Computed values

Formula	Space group	System	Theory	Remark	Result
ThFe2SiC	Cmcm, orthorhombic	-	HSE06	-	theoretical band gap 0.00 eV
TiRh4Zn2Al	P4/mmm, tetragonal	substitutional tantalum impurity at the titanium site (TaTi), 1-in-4 replacement	rMS-RPBEl	doubtful: it includes the strain energy of another functional's geometry	substitution energy 0.58 eV
LiO3	Imm2, orthorhombic	-	HSE06	-	theoretical band gap 3.18 eV
AgIn	C2/m, monoclinic	-	r2SCAN	-	interband ε2 (0.5 eV) 41; interband ε2 (0.75 eV) 41; interband ε2 (1 eV) 40; interband ε2 (1.25 eV) 36; interband ε2 (1.5 eV) 35; interband ε2 (2 eV) 19